DFT results

[r2SCAN meta-GGA] In3VO6 (R-3, rhombohedral), (10-11) surface plane, top layer O, then In and, on the other side, top layer O, then In, O and InO2: mean specific surface energy = 1.20 J/m2, average of the principal surface stresses (mean of both faces, tension positive) = 2.6 N/m